{"compound": "Sr₃Pt₃Ga₈", "space_group": "C2/m", "method": "r²SCAN", "energy above hull (E_hull) [meV per atom]": 86, "cohesive energy Ec [eV per atom]": 3.92, "D(EF) [per eV per atom]": 0.30, "bare Sommerfeld coefficient [mJ/(mol K²)]": 10.1, "mass density [g/cc]": 8.47, "formation energy E_f calculated with spin–orbit coupling (SOC) [eV per atom]": -0.685}
{"compound": "Sr₂PdAu₃Ga₄", "space_group": "P4̄m2", "method": "r²SCAN", "energy above hull (E_hull) [meV per atom]": 2, "cohesive energy Ec [eV per atom]": 3.61, "D(EF) [per eV per atom]": 0.46, "bare Sommerfeld coefficient [mJ/(mol K²)]": 10.7, "mass density [g/cc]": 9.09, "formation energy E_f calculated with spin–orbit coupling (SOC) [eV per atom]": -0.690}
{"compound": "Co₈RhSe₈", "space_group": "Fm3̄m", "method": "r²SCAN", "energy above hull (E_hull) [meV per atom]": 68, "cohesive energy Ec [eV per atom]": 3.98, "D(EF) [per eV per atom]": 0.45, "bare Sommerfeld coefficient [mJ/(mol K²)]": 17.9, "mass density [g/cc]": 6.94}
{"compound": "La4PdN", "space_group": "C2/c", "method": "r²SCAN", "energy above hull (E_hull) [meV per atom]": 103, "cohesive energy Ec [eV per atom]": 4.81, "D(EF) [per eV per atom]": 1.01, "bare Sommerfeld coefficient [mJ/(mol K²)]": 14.22, "mass density [g/cc]": 6.77}